First-principles data

* tetragonal CaMgRhGe₂ (No. 119): r²SCAN elastic tensor component C11 116 GPa, elastic tensor component C12 58.5 GPa, elastic tensor component C13 65.9 GPa, elastic tensor component C33 158 GPa, elastic tensor component C44 48.9 GPa, elastic tensor component C66 39.3 GPa
* orthorhombic HoWB₄ (No. 55): r²SCAN elastic tensor component C44 218 GPa, elastic tensor component C55 216 GPa, elastic tensor component C66 224 GPa
* CsCl-type TmIn: r²SCAN elastic tensor component C11 71.5 GPa, elastic tensor component C12 60.3 GPa, elastic tensor component C44 51.5 GPa
* MgHf2ZrIr4 (R-3m): r²SCAN (remark: elastically unstable) elastic tensor component C11 258 GPa, elastic tensor component C12 195 GPa, elastic tensor component C13 133 GPa, elastic tensor component C33 318 GPa, elastic tensor component C44 -33.5 GPa, elastic tensor component C14 -72.8 GPa
* triclinic Ag₅O₂(PO₄)₂ (No. 2): r²SCAN elastic tensor component C24 20.0 GPa, elastic tensor component C25 -9.8 GPa, elastic tensor component C26 43.1 GPa, elastic tensor component C34 15.0 GPa, elastic tensor component C35 -39.0 GPa, elastic tensor component C36 16.6 GPa
* orthorhombic Zr₂ZnSi (No. 38): r²SCAN elastic tensor component C11 233 GPa, elastic tensor component C12 108 GPa, elastic tensor component C13 56.9 GPa, elastic tensor component C22 181 GPa, elastic tensor component C23 84.6 GPa, elastic tensor component C33 278 GPa
* monoclinic Sc₈NiCu₂ (No. 12): r²SCAN elastic tensor component C44 49.0 GPa, elastic tensor component C55 22.4 GPa, elastic tensor component C66 49.3 GPa, elastic tensor component C15 -0.2 GPa, elastic tensor component C25 -0.9 GPa, elastic tensor component C35 -5.8 GPa
* monoclinic CaNiCu₁₁ (No. 12): r²SCAN elastic tensor component C46 -0.6 GPa